Calculated properties

We ran DFT-HSE06 on Cr2LuSi2 (space group #139) and found that its unit cell volume (Z = 2) is 169.4 Å³ and its volume per atom is 16.94 Å³.
We ran r2SCAN+rVV10 on Bi6Pb5Ti9Cs2 (space group #69) and found that its unit cell volume is 2364 Å³ and its number of atoms in the cell is 88.
We ran r2SCAN+U+rVV10 on CoNiRb2Cl6 (space group #123) and found that its conventional cell volume (10 atoms) is 230.3 Å³ and its volume per atom is 23.03 Å³.
When ZnRh2Ga (space group Fm-3m) is calculated with DFT-PBEsol, the unit cell volume is 211.1 Å³ and the number of atoms in the cell is 16.
When TiS2 (space group #14) is calculated with DFT-r2SCAN, the cell volume V is 215.1 Å³ and the number of atoms in the cell is 12.
We ran DFT-r2SCAN on Al2NP (space group #156) and found that its volume of the conventional unit cell is 59.76 Å³ and its number of formula units Z is 1.
When ErAgTe2 (space group P-421m) is calculated with r2SCAN+rVV10, the unit cell volume (8 atoms) is 228.4 Å³ and the volume per atom is 28.55 Å³.
When Sn7Pb2Te10 (space group #123) is calculated with r2SCAN+rVV10, the unit-cell volume (Z = 2) is 1249 Å³ and the volume per atom is 32.88 Å³.
When Si5CGe4 (space group #44) is calculated with DFT (LDA), the unit cell volume is 359.6 Å³, the number of atoms in the cell is 20 and the volume per atom is 17.98 Å³.
When V3TiSrO10 (space group #2) is calculated with r2SCAN+U, the conventional cell volume is 391.8 Å³ and the number of formula units Z is 2.
When Mg2Ga2Te2S3 (space group P-3m1) is calculated with r2SCAN+rVV10, the cell volume (9 atoms) is 215.1 Å³.
We ran SevenNet-0 (machine-learned potential) on PbSnTi6 (space group #210) and found that its unit cell volume is 1167 Å³, its number of atoms in the cell is 64 and its volume per atom is 18.24 Å³.
We ran PET-OMat-S (machine-learned potential) on Zn8SSe4Te3 (space group P3m1) and found that its unit cell volume is 406.2 Å³, its number of atoms in the cell is 16 and its volume per atom is 25.39 Å³.
When Ta9Si2B9 (space group Cmmm) is calculated with DFT-r2SCAN, the cell volume V (80 atoms) is 927.2 Å³ and the volume per atom is 11.59 Å³.
When Sc4CP2 (space group #166) is calculated with DFT-r2SCAN, the cell volume V (hexagonal axes, Z = 3) is 390.8 Å³.
When H4SnNCl3 (space group #146) is calculated with DFT-HSE06, the unit-cell volume (hexagonal axes, Z = 3) is 566.0 Å³ and the volume per atom is 20.96 Å³.